First-principles data

| compound | space group | functional | result |
|---|---|---|---|
| In3AsTe3 | Pmm2 | r2SCAN | cell volume V 242.5 Å³; number of formula units Z 1 |
| CsTaO3 | R-3 | rev-vdW-DF2 | cell volume (hexagonal axes) 536.4 Å³; number of atoms in the cell 30 |